First-principles data

HfMoTe2S2 in #156 was studied in r2SCAN meta-GGA, where its unit cell volume equals 155.0 Å³, its number of formula units Z equals 1 and its volume per atom equals 25.84 Å³.

Within DFT (PBEsol), HfTiGeSi3 in #5 is found to have a unit cell volume of 183.5 Å³, a number of formula units Z of 2 and a volume per atom of 15.30 Å³.

Within r2SCAN meta-GGA, Pd4CuGaP in P4/mmm is found to have a unit cell volume (Z = 1) of 100.6 Å³.

Within r2SCAN+SOC, MgY2Rh2 in #71 is found to have a unit cell volume of 208.1 Å³ and a number of atoms in the cell of 10.

HfZrCl8 in P2 was studied in r2SCAN+rVV10, where its unit cell volume equals 269.3 Å³ and its number of formula units Z equals 1.

AgZnGaSe3 in Cm was studied in DFT-LDA, where its unit cell volume (12 atoms) equals 277.8 Å³ and its volume per atom equals 23.15 Å³.

Within HSE06 hybrid DFT, AgMnO2 in #12 (remark: not the ground state) is found to have a unit cell volume (Z = 2) of 101.7 Å³ and a volume per atom of 12.72 Å³.

Within r2SCAN meta-GGA, ScHf2Ti6N11 in C2/m is found to have a unit cell volume (Z = 2) of 444.0 Å³.

Within r2SCAN+rVV10, ZrNb2Si6 in #21 is found to have a unit cell volume (Z = 2) of 271.9 Å³.

SrCa3Ti4O12 in #6 was studied in r2SCAN meta-GGA, where its unit cell volume equals 227.4 Å³, its number of atoms in the cell equals 20 and its volume per atom equals 11.37 Å³.

Within vdW-DF, fluorite-type BaF2 is found to have a unit cell volume of 245.1 Å³ and a number of atoms in the cell of 12.

Mn3Fe4Co9 in #221 was studied in r2SCAN meta-GGA, where its unit cell volume (Z = 1) equals 185.0 Å³.

Within r2SCAN+U, TlCeCu2Cl8 in Cmmm is found to have a unit cell volume of 698.6 Å³ and a number of atoms in the cell of 24.

SrBePF in #129 was studied in r2SCAN meta-GGA, where its unit cell volume equals 130.6 Å³ and its number of atoms in the cell equals 8.

Within r2SCAN meta-GGA, ordered In0.25Ga0.75N in #156 is found to have a unit cell volume of 99.55 Å³ and a number of atoms in the cell of 8.

Ag in #166 was studied in r2SCAN meta-GGA, where its unit cell volume (hexagonal axes) equals 155.8 Å³ and its number of atoms in the cell equals 9.

millerite (NiS) in #160 was studied in revPBE, where its unit cell volume (hexagonal axes, Z = 9) equals 255.1 Å³.

Within rMS-RPBEl, MgAgSe2O6 in #12 is found to have a unit cell volume of 317.9 Å³ and a number of formula units Z of 2.

AlGaP2 in Cm was studied in WC, where its unit cell volume equals 494.5 Å³, its number of atoms in the cell equals 24 and its volume per atom equals 20.61 Å³.

Ga2SnS4 in #66 was studied in r2SCAN meta-GGA, where its unit cell volume (28 atoms) equals 640.4 Å³ and its volume per atom equals 22.87 Å³.

Al2S3 in #9 was studied in r2SCAN+rVV10, where its unit cell volume (Z = 4) equals 428.6 Å³.

Within r2SCAN meta-GGA, Ce2PmHoN4 in #10 is found to have a unit cell volume (8 atoms) of 126.7 Å³ and a volume per atom of 15.84 Å³.

Within DFT (PBEsol), SnWO5 in #107 is found to have a unit cell volume (14 atoms) of 261.6 Å³ and a volume per atom of 18.69 Å³.

BaLaCu2As2 in #164 was studied in r2SCAN meta-GGA, where its unit cell volume equals 139.4 Å³ and its number of atoms in the cell equals 6.

Zn3Sn2Te5 in #12 was studied in PET-OMAD-S (machine-learned potential), where its unit cell volume equals 514.9 Å³ and its number of formula units Z equals 2.

Within DFT (PBE), LaPtSi3 in Fmm2 is found to have a unit cell volume of 370.4 Å³ and a number of formula units Z of 4.

HfTiN in P3m1 was studied in PET-OMat-S (machine-learned potential), where its unit cell volume (3 atoms) equals 42.26 Å³.

TlInSnS4 in P2/m was studied in r2SCAN+rVV10, where its unit cell volume equals 185.4 Å³ and its number of atoms in the cell equals 7.

Y3Au5 in #189 was studied in r2SCAN meta-GGA, where its unit cell volume (Z = 1) equals 176.8 Å³ and its volume per atom equals 22.10 Å³.

Within HSE06 hybrid DFT, Cd5MgSSe5 in #146 is found to have a unit cell volume (hexagonal axes) of 1006 Å³ and a number of atoms in the cell of 36.

Within r2SCAN+rVV10, 1:2 ordered perovskite Ba3MgTa2O9 is found to have a unit cell volume (Z = 1) of 203.4 Å³.

Within r2SCAN meta-GGA, U2Cr in #191 is found to have a unit cell volume (3 atoms) of 50.73 Å³ and a volume per atom of 16.91 Å³.